DFT results

Formula & Space group & Case & Method & Remark & net spin moment [Bohr magnetons per atom] \\
\hline
Ba3Ti2O6 & I4/mmm & - & r2SCAN+U & - & 0.13 \\
SnCrNa2I6 & #146 & - & LDA & - & 0.40 \\
Ga5Rh6Mn & #65 & - & r²SCAN & - & 0.39 \\
NiFe2B & #82 & - & HSE06 & - & 1.57 \\
VLaSrO4 & #107 & - & HSE06 & - & 0.29 \\
CuRb2F6 & #139 & - & r²SCAN & - & 0.00 \\
EuLiPSe4 & #40 & - & GGA-PBEsol & in its own antiferromagnetic order & 0.00 \\
MnCrB2 & #38 & - & r²SCAN & - & 0.00 \\
ZrHfCa2O6 & #146 & - & r²SCAN & - & 0.00 \\
BeGeN2 & #33 & - & r2SCAN+U & - & 0.00 \\
NpPtKS3 & #63 & - & r²SCAN & - & 0.00 \\
β-VNaO3 & - & - & r2SCAN+rVV10 & - & 0.00 \\
Al2Co3Ti5(110) slab & #123 & 8.1 Å thick film & vdW-DF-C09 & - & 0.08 \\
InTm3N & #221 & - & r2SCAN+rVV10 & 4f moments left out & 0.00 \\
Lu2Sc3O7 & C2/m & - & GGA-PBEsol & - & 0.00 \\
Nb2SrSi4O14 & #7 & - & r²SCAN & - & 0.00 \\
Ge2WO5 & #14 & - & r²SCAN & - & 0.00 \\
Ga7Ge2 & Cmce & - & r²SCAN & - & 0.00 \\
TiNa2O2F & #12 & - & r2SCAN+U & - & 0.00 \\
ZnCo4Ti5 & #123 & - & r²SCAN & - & 0.00 \\
ZnCoCa2O2S2 & #156 & - & B3PW91 & - & 0.38 \\
TaS2 & #40 & - & r2SCAN+rVV10 & - & 0.00 \\
BaSiN2 & #64 & - & r2SCAN+rVV10 & - & 0.00 \\
PtPd3Li2 & #12 & - & r²SCAN & - & 0.00 \\